Calculated properties

We ran r2SCAN on Na4HgTl3 [P-4m2] and found that its plasma frequency is 3.36 eV, its rms Fermi velocity is 7.15 ×10⁵ m/s, its resistivity times mean free path is 33.3 ×10⁻¹⁶ Ω m², its lowest plasma frequency is 2.87 eV, its highest plasma frequency is 3.58 eV and its resistivity times mean free path along best axis is 29.1 ×10⁻¹⁶ Ω m².
We ran r2SCAN on Zr2NbSi2 [P4/mbm] and found that its unscreened plasma energy of free electrons is 3.65 eV, its least unscreened plasma energy over polarisations is 3.39 eV, its lowest plasmon is 18.32 eV, its sunlight absorbed by an opaque piece is 46 %, its daylight through a 10 nm film is 27 % and its width of hyperbolic range is 0.00 eV.
When Ba6PSe2I3 [C2/m] is calculated with r²SCAN+rVV10, the field gradient Vzz (P) is 0.80 ×10²¹ V/m², the field gradient's asymmetry (P) is 0.08, the field gradient Vzz (Se) is 1.55 ×10²¹ V/m² and the field gradient's asymmetry (Se) is 0.04.
When LaAg3Ga2 [C2/m] is calculated with r2SCAN, the mean Bader charge (La) is 1.52 e, the mean Bader charge (Ag) is -0.35 e and the mean Bader charge (Ga) is -0.23 e.
When a neutral Nb vacancy in TiNbZn2 [P4/mmm] (32-atom cell, from the pure elements) is calculated with HSE06 (remark: doubtful: it includes the strain energy of another functional's geometry), the defect formation energy is 2.19 eV.
We ran r2SCAN on Co2CuPtNi2Si6 [Pc] (2/2 superlattice) and found that its density of states within about 0.4 eV of the Fermi level is 0.450 states/eV per atom.
We ran r2SCAN on Mg2Co5NiB2 [P4/mbm] and found that its mean Bader basin volume (Mg) is 4.9 Å³, its mean Bader basin volume (Co) is 13.1 Å³, its mean Bader basin volume (Ni) is 12.5 Å³ and its mean Bader basin volume (B) is 8.7 Å³.
When MgGa2SnN4 [I-42m] is calculated with r2SCAN, the rms displacement along one axis at 0 K (Mg) is 0.048 Å, the rms displacement along one axis at 0 K (Ga) is 0.036 Å, the rms displacement along one axis at 0 K (Sn) is 0.031 Å and the rms displacement along one axis at 0 K (N) is 0.050 Å.